| Formula | Space group | Method | Result |
|---|---|---|---|
| trigonal SrInSnH | P3m1 | r2SCAN+rVV10 | ⟨q_Bader⟩(Sr) 1.44 e; ⟨q_Bader⟩(In) 0.05 e; ⟨q_Bader⟩(Sn) -0.92 e; ⟨q_Bader⟩(H) -0.58 e |
| cubic Ca₄CuIn₁₂ | Im-3m | DFT-r2SCAN | ⟨q_Bader⟩(Ca) 1.32 e; ⟨q_Bader⟩(Cu) -0.42 e; ⟨q_Bader⟩(In) -0.40 e |
| cubic Mg₃Ru₂ | P4₁32 | DFT-r2SCAN | ⟨q_Bader⟩(Mg) 1.47 e; ⟨q_Bader⟩(Ru) -2.21 e |
| tetragonal NbV₂Sn | P4/mmm | DFT-r2SCAN | ⟨q_Bader⟩(Nb) 0.12 e; ⟨q_Bader⟩(V) 0.44 e; ⟨q_Bader⟩(Sn) -0.99 e |
| Na3Pr2TbTe6 | C2/m | r2SCAN+rVV10 | ⟨q_Bader⟩(Na) 0.86 e; ⟨q_Bader⟩(Pr) 1.78 e; ⟨q_Bader⟩(Tb) 1.79 e; ⟨q_Bader⟩(Te) -1.32 e |
| orthorhombic CsZnRhF₆ | Imma | DFT-r2SCAN | ⟨q_Bader⟩(Cs) 0.95 e; ⟨q_Bader⟩(Zn) 1.54 e; ⟨q_Bader⟩(Rh) 1.68 e; ⟨q_Bader⟩(F) -0.70 e |
| monoclinic AgHfSi₂O₇ | C2 | DFT-r2SCAN | ⟨q_Bader⟩(Ag) 1.09 e; ⟨q_Bader⟩(Hf) 2.80 e; ⟨q_Bader⟩(Si) 3.33 e; ⟨q_Bader⟩(O) -1.51 e |
| orthorhombic Y₄BTe₃ | Cmmm | r2SCAN+rVV10 | ⟨q_Bader⟩(Y) 1.70 e; ⟨q_Bader⟩(B) -2.47 e; ⟨q_Bader⟩(Te) -1.44 e |
| cubic MnRuPdGa | F-43m | DFT-r2SCAN | ⟨q_Bader⟩(Mn) 0.83 e; ⟨q_Bader⟩(Ru) -0.63 e; ⟨q_Bader⟩(Pd) -0.67 e; ⟨q_Bader⟩(Ga) 0.47 e |
| Y2NiZnC | P4/mmm | DFT-r2SCAN | ⟨q_Bader⟩(Y) 1.63 e; ⟨q_Bader⟩(Ni) -0.31 e; ⟨q_Bader⟩(Zn) -1.32 e; ⟨q_Bader⟩(C) -1.63 e |
| orthorhombic RbAgMnTe₂ | Cmme | r2SCAN+rVV10 | ⟨q_Bader⟩(Rb) 0.81 e; ⟨q_Bader⟩(Ag) 0.07 e; ⟨q_Bader⟩(Mn) 0.90 e; ⟨q_Bader⟩(Te) -0.89 e |
| tetragonal Zr₃Ge₂ | P4/mbm | DFT-r2SCAN | ⟨q_Bader⟩(Zr) 1.10 e; ⟨q_Bader⟩(Ge) -1.65 e |